First-principles data

r²SCAN+U+rVV10 run on NaCuCl3 (P-1, triclinic) finished: mean net atomic charge of Na from Bader analysis = 0.88 e, mean net atomic charge of Cu from Bader analysis = 1.01 e, mean net atomic charge of Cl from Bader analysis = -0.63 e
DFT (r2SCAN) run on Ca3Np2PuN6 (C2/m, monoclinic) finished: mean net atomic charge of Ca from Bader analysis = 1.45 e, mean net atomic charge of Np from Bader analysis = 2.05 e, mean net atomic charge of Pu from Bader analysis = 1.92 e, mean net atomic charge of N from Bader analysis = -1.73 e
DFT (r2SCAN) run on ScRuPdGa (F-43m, cubic) finished: mean net atomic charge of Sc from Bader analysis = 1.55 e, mean net atomic charge of Ru from Bader analysis = -0.90 e, mean net atomic charge of Pd from Bader analysis = -0.90 e, mean net atomic charge of Ga from Bader analysis = 0.26 e
r²SCAN+rVV10 run on Sr5Bi2Te2S6 (P-3m1, trigonal) finished: mean net atomic charge of Sr from Bader analysis = 1.52 e, mean net atomic charge of Bi from Bader analysis = 0.96 e, mean net atomic charge of Te from Bader analysis = -0.46 e, mean net atomic charge of S from Bader analysis = -1.44 e
DFT (r2SCAN) run on AuSc4TeSe2 (P2/m, monoclinic) finished: mean net atomic charge of Au from Bader analysis = -1.98 e, mean net atomic charge of Sc from Bader analysis = 1.60 e, mean net atomic charge of Te from Bader analysis = -1.40 e, mean net atomic charge of Se from Bader analysis = -1.52 e
DFT (r2SCAN) run on Ta2Fe3Al (P63/mmc, hexagonal) finished: mean net atomic charge of Ta from Bader analysis = 0.73 e, mean net atomic charge of Fe from Bader analysis = -0.96 e, mean net atomic charge of Al from Bader analysis = 1.43 e
r²SCAN+rVV10 run on VBr4F6 (P21/c, monoclinic) finished: mean net atomic charge of V from Bader analysis = 2.62 e, mean net atomic charge of Br from Bader analysis = 0.24 e, mean net atomic charge of F from Bader analysis = -0.60 e
r²SCAN+rVV10 run on RhAuBi6 (C2/m, monoclinic) finished: mean net atomic charge of Rh from Bader analysis = -0.59 e, mean net atomic charge of Au from Bader analysis = -0.67 e, mean net atomic charge of Bi from Bader analysis = 0.21 e
DFT (r2SCAN) run on SrPd2GaSn (P4/nmm, tetragonal) finished: mean net atomic charge of Sr from Bader analysis = 1.42 e, mean net atomic charge of Pd from Bader analysis = -0.89 e, mean net atomic charge of Ga from Bader analysis = 0.21 e, mean net atomic charge of Sn from Bader analysis = 0.15 e
DFT (r2SCAN) run on InZrTe (P4/nmm, tetragonal) finished: mean net atomic charge of In from Bader analysis = -0.44 e, mean net atomic charge of Zr from Bader analysis = 1.46 e, mean net atomic charge of Te from Bader analysis = -1.01 e
DFT (r2SCAN) run on YPdPtAl (P63mc, hexagonal) finished: mean net atomic charge of Y from Bader analysis = 1.80 e, mean net atomic charge of Pd from Bader analysis = -1.29 e, mean net atomic charge of Pt from Bader analysis = -2.21 e, mean net atomic charge of Al from Bader analysis = 1.70 e
r²SCAN+rVV10 run on LiPbMgCl5 (C2/c) finished: mean net atomic charge of Li from Bader analysis = 0.89 e, mean net atomic charge of Pb from Bader analysis = 1.40 e, mean net atomic charge of Mg from Bader analysis = 1.74 e, mean net atomic charge of Cl from Bader analysis = -0.81 e